Calculated properties

crystal	space group	theory	result
hexagonal PbMgSSe	P-6m2	rev-vdW-DF2	volume of the unit cell (Z = 2) 261.3 Å³
cubic V6PtCd	Pm-3	MACE-MPA-0 (machine-learned potential)	volume of the unit cell (Z = 1) 116.7 Å³
spinel hafnium(IV) nitride	-	PET-OMat-S+D3(BJ) (machine-learned potential)	volume of the unit cell 731.3 Å³; number of formula units Z 8
rhombohedral HfTiC	R3m	r2SCAN meta-GGA	volume of the unit cell (hexagonal axes) 132.7 Å³; number of formula units Z 3
rhombohedral Bi2SnSe4	R-3m	rev-vdW-DF2	volume of the unit cell (hexagonal axes, 21 atoms) 599.8 Å³; volume per atom 28.56 Å³
trigonal SrPb2N2	P-3m1	WC	volume of the unit cell (Z = 1) 101.1 Å³
SrMnO3	Pm-3m	r2SCAN meta-GGA	volume of the unit cell (Z = 1) 54.50 Å³
orthorhombic Cu2Ta3NbSb6	Fmm2	mBEEF	volume of the unit cell 913.7 Å³; number of formula units Z 4
monoclinic SnGeSi	Cm	DFT (PBE)	volume of the unit cell 633.0 Å³; number of atoms in the cell 24
rhombohedral LaInS2	R3m	DFT (PBEsol)	volume of the unit cell (hexagonal axes) 332.1 Å³; number of formula units Z 3; volume per atom 27.68 Å³
monoclinic MnZnSe2	Cm	DFT-LDA	volume of the unit cell (Z = 2) 178.3 Å³; volume per atom 22.28 Å³
monoclinic Ir3Se2Te4	C2/m	PET-OMat-S (machine-learned potential)	volume of the unit cell 414.6 Å³; number of atoms in the cell 18